Calculated properties

## intermetallic Sc₄Pd₂Ga₅ [P2/m, monoclinic]
r2SCAN results
electrons per atom (filled shells, Sc 3d): 1.8
band centre from the Fermi level (filled shells, Sc 3d): -2.07 eV
electrons per atom (filled shells, Pd 4d): 9.2
band centre from the Fermi level (filled shells, Pd 4d): -3.79 eV
electrons per atom (filled shells, Ga 4s): 1.2
band centre from the Fermi level (filled shells, Ga 4s): -6.35 eV

## lanthanum tungsten nitride (La₄W₃N₁₀) [I4/mmm, tetragonal]
r2SCAN results
electrons per atom (filled shells, N 2p): 4.0
band centre from the Fermi level (filled shells, N 2p): -2.84 eV

## intermetallic W₂CoRh₅ [Amm2, orthorhombic]
r2SCAN results
electrons per atom (filled shells, W 5d): 4.8
band centre from the Fermi level (filled shells, W 5d): -3.55 eV
electrons per atom (filled shells, Co 3d): 7.7
band centre from the Fermi level (filled shells, Co 3d): -2.54 eV
electrons per atom (filled shells, Rh 4d): 8.2
band centre from the Fermi level (filled shells, Rh 4d): -3.46 eV

## palladium gold germanide (PdAuGe₂) [P3̄m1, trigonal]
r2SCAN results
electrons per atom (filled shells, Ge 4p): 2.7
band centre from the Fermi level (filled shells, Ge 4p): -3.64 eV

## NdTeF [P4/nmm]
r2SCAN results
electrons per atom (filled shells, Nd 5d): 1.6
band centre from the valence band top (filled shells, Nd 5d): -3.52 eV
electrons per atom (filled shells, Te 5s): 1.7
band centre from the valence band top (filled shells, Te 5s): -10.54 eV
electrons per atom (filled shells, Te 5p): 4.5
band centre from the valence band top (filled shells, Te 5p): -2.07 eV

## Zr2TaNbGe2 [Immm]
r2SCAN results
electrons per atom (filled shells, Zr 4d): 3.1
band centre from the Fermi level (filled shells, Zr 4d): -1.86 eV
electrons per atom (filled shells, Ta 5d): 4.0
band centre from the Fermi level (filled shells, Ta 5d): -2.13 eV
electrons per atom (filled shells, Nb 4d): 4.4
band centre from the Fermi level (filled shells, Nb 4d): -2.11 eV

## intermetallic ScPd₂Sn₂ [Pmmn, orthorhombic]
r2SCAN results
electrons per atom (filled shells, Sn 5p): 2.8
band centre from the Fermi level (filled shells, Sn 5p): -3.34 eV

## C₇H₄BrF₂NO [P2₁2₁2₁, orthorhombic]
r²SCAN+rVV10 results
electrons per atom (filled shells, N 2p): 3.8
band centre from the valence band top (filled shells, N 2p): -5.69 eV
electrons per atom (filled shells, Br 4p): 5.0
band centre from the valence band top (filled shells, Br 4p): -2.16 eV
electrons per atom (filled shells, F 2p): 5.3
band centre from the valence band top (filled shells, F 2p): -5.85 eV

## Na3Sr2TaS6 [C2/m]
r2SCAN results
electrons per atom (filled shells, Ta 5d): 3.4
electrons per atom (filled shells, S 3p): 5.1
band centre from the valence band top (filled shells, S 3p): -1.52 eV

## Sc3Zr2Ag [P4/mmm]
r2SCAN results
electrons per atom (filled shells, Sc 3d): 1.8
band centre from the Fermi level (filled shells, Sc 3d): -1.07 eV
electrons per atom (filled shells, Zr 4d): 3.3
band centre from the Fermi level (filled shells, Zr 4d): -1.05 eV
electrons per atom (filled shells, Ag 4d): 9.8
band centre from the Fermi level (filled shells, Ag 4d): -5.20 eV

## C₁₄H₁₈N₄O₃ [P1̄, triclinic]
r²SCAN+rVV10 results
electrons per atom (filled shells, N 2p): 3.9
band centre from the valence band top (filled shells, N 2p): -4.63 eV

## Y2ScRhGa3Si2 [Amm2]
r2SCAN results
electrons per atom (filled shells, Y 4d): 2.2
band centre from the Fermi level (filled shells, Y 4d): -2.92 eV
electrons per atom (filled shells, Sc 3d): 1.8
band centre from the Fermi level (filled shells, Sc 3d): -2.27 eV
electrons per atom (filled shells, Rh 4d): 8.3
band centre from the Fermi level (filled shells, Rh 4d): -2.96 eV

## LaPd4In6 [I-42m]
r2SCAN results
electrons per atom (filled shells, In 5s): 1.2
band centre from the Fermi level (filled shells, In 5s): -5.42 eV
electrons per atom (filled shells, In 5p): 1.9
band centre from the Fermi level (filled shells, In 5p): -2.70 eV

## VRhIr2 [Ama2]
r2SCAN results
electrons per atom (filled shells, V 3d): 3.8
band centre from the Fermi level (filled shells, V 3d): -2.41 eV
electrons per atom (filled shells, Rh 4d): 8.2
band centre from the Fermi level (filled shells, Rh 4d): -3.37 eV
electrons per atom (filled shells, Ir 5d): 7.8
band centre from the Fermi level (filled shells, Ir 5d): -3.78 eV

## yttrium palladium germanide (YPd₃Ge₂) [P6₃/mmc, hexagonal]
r2SCAN results
electrons per atom (filled shells, Y 4d): 2.0
band centre from the Fermi level (filled shells, Y 4d): -2.64 eV
electrons per atom (filled shells, Pd 4d): 9.3
band centre from the Fermi level (filled shells, Pd 4d): -3.51 eV
electrons per atom (filled shells, Ge 4s): 1.4
band centre from the Fermi level (filled shells, Ge 4s): -9.14 eV

## Y₆ZnGe₂S₁₄ [P3, trigonal]
r2SCAN results
electrons per atom (filled shells, Y 4d): 1.7
electrons per atom (filled shells, Zn 3d): 10
band centre from the valence band top (filled shells, Zn 3d): -6.09 eV
electrons per atom (filled shells, Ge 4s): 1.2
band centre from the valence band top (filled shells, Ge 4s): -10.02 eV
electrons per atom (filled shells, Ge 4p): 2.2

## Rb₂Cd(SeO₃)₂ [R3̄m, rhombohedral]
r2SCAN results
electrons per atom (filled shells, O 2p): 5.0
band centre from the valence band top (filled shells, O 2p): -2.16 eV

## lead hafnium chloride (PbHfCl₆) [P3̄1c, trigonal]
r²SCAN+rVV10 results
electrons per atom (filled shells, Pb 6s): 2.0
band centre from the valence band top (filled shells, Pb 6s): -5.59 eV
electrons per atom (filled shells, Pb 6p): 1.2
electrons per atom (filled shells, Hf 5d): 2.4
electrons per atom (filled shells, Cl 3p): 5.4
band centre from the valence band top (filled shells, Cl 3p): -1.78 eV

## silver manganese iridium chloride (AgMnIrCl₆) [P3̄1c, trigonal]
r²SCAN+U results
electrons per atom (filled shells, Ag 4d): 9.9
band centre from the valence band top (filled shells, Ag 4d): -2.20 eV
electrons per atom (filled shells, Mn 3d): 5.2
band centre from the valence band top (filled shells, Mn 3d): -3.37 eV
electrons per atom (filled shells, Ir 5d): 7.4
band centre from the valence band top (filled shells, Ir 5d): -2.26 eV

## NaNi2P3O10 [P21/m]
r²SCAN+U results
electrons per atom (filled shells, Ni 3d): 8.2
band centre from the valence band top (filled shells, Ni 3d): -2.36 eV
electrons per atom (filled shells, P 3p): 1.1
band centre from the valence band top (filled shells, P 3p): -5.89 eV
electrons per atom (filled shells, O 2p): 5.1
band centre from the valence band top (filled shells, O 2p): -3.40 eV

## cesium lead yttrium bromide (CsPbYBr₆) [P312, trigonal]
r²SCAN+rVV10 results
electrons per atom (filled shells, Br 4p): 5.5
band centre from the valence band top (filled shells, Br 4p): -1.46 eV

## cesium barium neptunium oxide (Cs₂BaNpO₅) [Immm, orthorhombic]
r²SCAN+U results
electrons per atom (filled shells, Cs 5p): 5.9
band centre from the valence band top (filled shells, Cs 5p): -7.75 eV
electrons per atom (filled shells, Ba 5p): 5.9
band centre from the valence band top (filled shells, Ba 5p): -11.66 eV
electrons per atom (filled shells, Np 6d): 1.8
band centre from the valence band top (filled shells, Np 6d): -2.97 eV

## K₂UB₂O₇ [C2/c, monoclinic]
r2SCAN results
electrons per atom (filled shells, B 2p): 1.1
band centre from the valence band top (filled shells, B 2p): -4.29 eV
electrons per atom (filled shells, O 2p): 4.7
band centre from the valence band top (filled shells, O 2p): -2.40 eV

## K₂SrP₄O₁₂ [I4̄, tetragonal]
r2SCAN results
electrons per atom (filled shells, K 3p): 6.0
band centre from the valence band top (filled shells, K 3p): -10.51 eV
electrons per atom (filled shells, P 3p): 1.1
band centre from the valence band top (filled shells, P 3p): -5.01 eV
electrons per atom (filled shells, O 2p): 5.0
band centre from the valence band top (filled shells, O 2p): -2.20 eV